{"formula": "Ho10CoGa3", "sg": "P63/mmc", "xc": "DFT-PBE", "volume of the conventional unit cell (28 atoms) [Å³]": 724.4, "volume per atom [Å³]": 25.87}
{"formula": "InGa3As2Sb2", "sg": "R3m", "xc": "DFT-PBE", "unit cell volume (hexagonal axes, 24 atoms) [Å³]": 681.5}
{"formula": "AgSbO", "sg": "Pnma", "xc": "DFT-PBEsol", "unit cell volume [Å³]": 245.2, "number of atoms in the cell": 12}
{"formula": "Bi2TeSe", "sg": "P3m1", "xc": "PET-OMAD-S+D3(BJ) (machine-learned potential)", "unit cell volume [Å³]": 353.4, "number of atoms in the cell": 12}
{"formula": "ScZn3", "sg": "P63/mmc", "xc": "PET-OMAD-S (machine-learned potential)", "unit cell volume [Å³]": 125.5, "number of atoms in the cell": 8, "volume per atom [Å³]": 15.69}
{"formula": "In2AlGaSb4", "sg": "I-4", "xc": "DFT-PBEsol", "unit cell volume [Å³]": 505.9, "number of formula units Z": 2}
{"formula": "GeS", "sg": "Cmcm", "xc": "r²SCAN+D4", "unit cell volume (Z = 4) [Å³]": 193.5}
{"formula": "O3-type NaCrS2", "sg": "R-3m", "xc": "DFT (r2SCAN)", "unit cell volume (hexagonal axes) [Å³]": 214.4, "number of formula units Z": 3, "volume per atom [Å³]": 17.86}